First-principles data

formula  theory  result
In₄As₂PSb under +0.6% strain  VASP (mBJ)  base-10 logarithm of the direct electron Auger coefficient -26.80 cm⁶/s; log10 of the direct hole Auger coefficient Cp -27.12 cm⁶/s; min(EX, EL) − EΓ 0.820 eV
GaIn₃Sb₄ under −2% strain  golden rule with model ε(q) on k·p from HSE with spin-orbit coupling, exact exchange interpolated by composition  base-10 logarithm of the direct electron Auger coefficient -26.75 cm⁶/s